Simulation summary

At the r²SCAN level, LaRhC2 [P41] shows a unit cell volume (Z = 4) of 242.9 Å³ and a volume per atom of 15.18 Å³.

According to r²SCAN, Cu3PSe4 [I-42m, tetragonal] has a unit cell volume (Z = 2) of 327.0 Å³.

At the LDA level, Sb2S3 [R-3m, rhombohedral] shows a cell volume V (hexagonal axes) of 345.7 Å³ and a number of formula units Z of 3.

At the PBEsol level, the cesium rubidium thallium chloride CsRbTl2Cl6 [F-43m, cubic] shows a unit-cell volume (40 atoms) of 1335 Å³.

At the LDA level, the osmium ruthenium iron carbide OsRuFe6C8 [R3, rhombohedral] shows a unit-cell volume (hexagonal axes, Z = 3) of 411.8 Å³ and a volume per atom of 8.580 Å³.

At the r²SCAN level, LaO2H [P213, cubic] shows a cell volume V (16 atoms) of 213.1 Å³ and a volume per atom of 13.32 Å³.

At the PBEsol level, the Hf-Mo compound HfMo [Cmm2, orthorhombic] shows a unit cell volume of 215.2 Å³ and a number of atoms in the cell of 12.

At the PBEsol level, SnGa2NiAg2La3 [Amm2, orthorhombic] shows a volume of the unit cell of 401.0 Å³ and a number of atoms in the cell of 18.